Simulation summary

| Formula | Space group | Case | Functional | E_vac − E_CBM [eV] |
|---|---|---|---|---|
| (11-20) CsTlZn2Sb2 surface | P-3m1, trigonal | 4.5 Å slab | PBEsol | 2.9 |
| (010) CsH3P2O6 surface | P-1, triclinic | terminated by a half-occupied layer of H2O2, with Cs (out of CsH) and O beneath, from the bulk band edges | r2SCAN | -0.7 |
| CaLaFe2O6 | Pmn21 | (010) surface, ending in 2 O over Ca, from the bulk band edges | HSE06 | 5.0 |
| (11-20) InAlAsSb surface | R3m, rhombohedral | 10.8 Å slab | r2SCAN | 4.1 |
| (001) SrCuScTe2S surface | Cmcm, orthorhombic | terminated by a half-occupied layer of SrCuS, with Te beneath, from the bulk band edges | r2SCAN | 3.5 |
| Pb6O4(BO3)(NO3) | Pmmn, orthorhombic | (011) slab, O-terminated, with O beneath, from the bulk band edges | r²SCAN+rVV10 | 3.5 |
| (01-15) Zr2Ru3Sb2 surface | R3m, rhombohedral | Sb-terminated, with Ru beneath, from the bulk band edges | HSE06 | 3.0 |
| ZnBeGe2N4 | I-4 | (101) surface, ending in half a plane of Zn over N, from the bulk band edges | HSE06 | 2.7 |